Simulation summary

Li₂NaAsBr₆ [R3̄, #148] by MS1 → calculated direct band gap 3.446 eV
Rh₆LaSb₄ [P6̄m2, #187] by r2SCAN meta-GGA → ρλ along the worst axis 28.2 ×10⁻¹⁶ Ω m²